- Bi3CaMg5 [P-3m1, #164]: r2SCAN density 5.13 g/cm³, energy above competing phases 31 meV/atom, cohesive energy 2.39 eV/atom, states at Fermi level 0.07 per eV per atom
- a-Si0.6Al0.4O1.668N0.088: r²SCAN+rVV10 (remark: a learned potential made the glass) density 2.52 g/cm³